First-principles data

With r²SCAN, we obtain for rhombohedral Pb4Y3BiO14 (lead yttrium bismuth oxide) (space group R-3m) a valence-band hole effective mass within the ab plane of 3.8 m_0 and a hole effective mass along the c axis of 0.81 m_0.

With HSE06, we obtain for substitutional As on the Si site (As_Si) in monoclinic lutetium pyrosilicate (space group C2/m) a (+/-) transition level above the valence band of 3.96 eV, a (+/-) transition level below the conduction band of 2.57 eV, a (-/3-) transition level above the valence band of 6.17 eV and a (-/3-) transition level below the conduction band of 0.37 eV.

With r²SCAN, we obtain for the (100) facet of tetragonal AgZn2AlSe4 (silver zinc aluminum selenide) (space group I-42m) (5.8 Å film) a theoretical band gap Eg of 1.8 eV.

Calculations on monoclinic Sr15Ag4O24 (strontium silver oxide) (space group P2) with r²SCAN yield a ΔEf of -2.1 eV/atom.

With r²SCAN, we obtain for tetragonal Ru-Rh compound Ru3Rh (space group I4/mmm) a calculated density of 12.42 g/cm^3, a cohesion energy of 5.99 eV/atom and a N(EF) of 0.93 per eV per atom.

With PBEsol, we obtain for rhombohedral ordered AlAs0.2Sb0.8 (space group R3m) a min. optical phonon freq. at Γ (imag. as negative) of 37.27 1/cm, an average lattice thermal conductivity at 300 K of 25.97 W/m-K, a basal-plane (⊥ c) lattice thermal conductivity at T = 300 K of 28.40 W/m-K and an isotopically pure lattice thermal conductivity κ_pure at 300 K, averaged over x, y and z of 26.37 W/m-K.

With HSE06, we obtain for hexagonal Mo-Ru compound MoRu3 (space group P6_3/mmc) a min. optical phonon freq. at Γ (imag. as negative) of 118.9 1/cm.

With r²SCAN, we obtain for Ba5Au2O8 (space group I4/mmm) a distance to the convex hull of 0.0 meV atom⁻¹, a cohesion energy of 4.77 eV/atom, a calculated density of 7.63 g/cm^3 and a DFT+SOC formation energy of -2.135 eV/atom.

With r²SCAN, we obtain for orthorhombic GaZnON (space group Pmc2_1) a splitting of the top two valence bands of 0.08 eV.

Calculations on interstitial H in Ga2GeSe (space group I-42d) (in the growth that favours it most) with r²SCAN with HSE06 band edges yield a charge-state +1 formation energy (EF at the VB maximum) of 0.88 eV and a charge-state -1 formation energy (EF at the VB maximum) of 2.72 eV.

Calculations on tetragonal iron thioaluminate (space group I-42m) with r²SCAN yield an electron effective mass m* of 13.00 m_0.

Calculations on monoclinic MnRuAs6 (manganese ruthenium arsenide) (space group C2/m) with r²SCAN yield a 4p orbital population per As atom (occupied states) of 3.4 and an As 4p-band center vs. EF (occupied states) of -3.58 eV.

Calculations on monoclinic NiV2Ge2 (nickel vanadium germanide) (space group C2/m) with PBEsol yield a ΔEf of -0.3 eV/atom.

Calculations on orthorhombic Ca2RhIrGe4 (calcium rhodium iridium germanide) (space group Amm2) with r²SCAN yield a σ_abs/V for a small spherical nanoparticle in water at λ = 400–700 nm of 20 μm²/μm³ and a σ_abs/V for a small spherical nanoparticle in water at λ = 700–1350 nm of 7.7 μm²/μm³.

With r²SCAN, we obtain for trigonal CoCr4Te8 (cobalt chromium telluride) (space group P-3m1) a N(EF) with SOC of 0.31 per eV per atom.

Calculations on tetragonal LaAgNb2O7 (lanthanum silver niobium oxide) (space group I-4m2) with r²SCAN shifted to the HSE06 gap yield a theoretical optical absorption onset relative to Eg of 1.84 eV, a direct optical absorption onset E_onset at 10 μm⁻¹ of 4.85 eV, an optical absorption coefficient for vertical transitions at a wavelength of 589 nm of 0.00 per μm and an ideal solar conversion efficiency of a 0.5 micron thick PV cell without phonon-assisted absorption of 0.7 %.

Calculations on N on Se's site in HgBeSe2 (space group Pna21) (site 4a at 0.05 0.6 0.67, in the growth that favours it most) with r²SCAN with HSE06 band edges yield a charge-state +1 formation energy (EF at the VB maximum) of 2.90 eV and a charge-state -1 formation energy (EF at the VB maximum) of 3.38 eV.

Calculations on CaNi2Pt3 (space group P6/mmm) with r²SCAN yield a magnitude of the spin contribution to the nickel magnetic moment in the presence of SOC of 0.48 μB.

With PBEsol, we obtain for hexagonal Sr-Cu-Sn compound SrCuSn (space group P6_3/mmc) an electronic DOS in a window of about ±0.2 eV centered on the Fermi energy of 0.906 states/eV per atom, a Hill shear modulus of 19.54 GPa, a polycrystalline Young's modulus (Hill) of 51.52 GPa, a C11 of 90.25 GPa, a C12 of 53.29 GPa and a C13 of 35.06 GPa.

With r²SCAN+DMFT at 600 K, we obtain for monoclinic MnV5N3 (manganese vanadium nitride) (space group Cm) (double counting: following, bands: r2scan, kelvin: 600) a magnetic-ion character at the poorer band edge in DMFT, set to 0 if gapless or if a wide band determines the gap of 0.00 %.

With r²SCAN+rVV10, we obtain for tetragonal Sr4GeSe5 (space group I4) a single-crystal elastic constant C16 of -12.0 GPa.

Calculations on tetragonal Nb-Mo compound NbMo3 (space group P4/mmm) with r²SCAN yield a ΔEf of -0.1 eV/atom.

With PBEsol, we obtain for rhombohedral Li3CuF6 (lithium copper fluoride) (space group R3) (on the lattice of Li3AgF6) (remark: doubtful: the cells may be in different spin or electronic states, so their differences needn't come from the stated change) a magnetic moment of 0.2 μB/atom.

With r²SCAN+U, we obtain for BaYMnO4 (space group Pnma) an electron DOS effective mass of 4.4 m_0, an effective DOS Nc (T = 300 K) of 2.3e+20 cm^-3, a gap to the next-higher conduction band in the same spin channel of 0.00 eV, an effective mass of holes of 2.4 m_0, a density of states effective mass of holes of 6.9 m_0 and an effective valence band density of states (300 K) of 4.5e+20 cm^-3.

Calculations on hole carriers in orthorhombic ordered Hg0.5Zn0.5Te (space group Pmn2_1) with HSE06 + spin-orbit coupling yield a Seebeck coefficient (1e+18 cm⁻³ doping, 600 K) of 516 μV K⁻¹, a Seebeck coefficient (1e+19 cm⁻³ doping, 600 K) of 324 μV K⁻¹, a Seebeck coefficient (1e+20 cm⁻³ doping, 600 K) of 161 μV K⁻¹ and a Seebeck coefficient (1e+21 cm⁻³ doping, 600 K) of 48 μV K⁻¹.

Calculations on triclinic ordered Hf0.875Ti0.125O2 (space group P-1) with r²SCANh yield a theoretical band gap Eg of 4.3 eV.

Calculations on Li6NiCo(CO3)2(PO4)2 (space group Pm) with HSE06 yield a theoretical band gap Eg of 4.9 eV.

With BEEF-vdW, we obtain for monoclinic AgAuSnO2 (silver gold tin oxide) (space group C2/c) an atomic volume of 18 Å3/atom.

With r²SCAN, we obtain for tetragonal Ca-La-In compound CaLaIn2 (space group P4/mmm) an avg. Bader vol. (Ca) of 16.0 Å^3, an avg. Bader vol. (La) of 26.2 Å^3 and an avg. Bader vol. (In) of 39.0 Å^3.

With HSE06, we obtain for substitutional Ce on the Si site (Ce_Si) in amorphous Si42.86N57.14 (remark: this method missed its lab check in oxides; a learned potential made the glass) a std. dev. over sites, vertical level vs. VBM, 0 → -1 of 0.46 eV and a std. dev. over sites, vertical level vs. VBM, -1 → 0 of 0.75 eV.

Calculations on hexagonal RhInGe (rhodium indium germanide) (space group P-62m) with r²SCAN yield an unscreened free-electron (Drude) plasma energy of 4.04 eV, a smallest principal Drude plasma energy ħω_p of 3.88 eV, a ħω of the lowest plasmon of 16.01 eV, a −ε′/ε″ (633 nm) of 0.41, a solar energy absorption of an opaque layer of 38 % and a daylight transmittance of a 10 nm film of 29 %.

With r²SCAN+rVV10, we obtain for KPbPaS4 (space group Imma) a ΔEf of -1.4 eV/atom.